First-principles data

compound, space group, method, result
EuPdPtAs2, P4/nmm, GGA-PBE, unit cell volume (Z = 2) 199.1 Å³; volume per atom 19.91 Å³
TaGe, P2_13, r²SCAN, conventional cell volume (8 atoms) 133.3 Å³; volume per atom 16.66 Å³
SrCo12B6, R-3m, r²SCAN, "unit-cell volume (hexagonal axes, Z = 3) 571.1 Å³"
La2PtO4, I4/mmm, GGA-PBE, volume of the conventional unit cell (14 atoms) 216.3 Å³
distorted rutile molybdenum dioxide, -, rVV10, unit-cell volume 136.6 Å³; number of atoms in the cell 12
CdInAsS, Pmn21, r²SCAN, unit cell volume 215.5 Å³; number of atoms in the cell 8; volume per atom 26.94 Å³
KSrVO4 (potassium strontium vanadate), Pnma, r²SCAN+rVV10, unit cell volume (28 atoms) 423.4 Å³; volume per atom 15.12 Å³
La2Pt2Sn, Cmcm, r²SCAN, volume of the conventional unit cell 521.8 Å³; number of atoms in the cell 20